FeIr3O8 (Immm); r²SCAN; crystal density: 9.97 g/cm3; signed distance to the hull of all other phases (positive above): -1 meV atom⁻¹; atomisation energy per atom: 5.14 eV/atom; electronic DOS g(EF): 0.32 per eV per atom
Fe58B35W7 glass; r²SCAN (remark: a learned potential made the glass); volumetric mass density: 8.31 g/cm3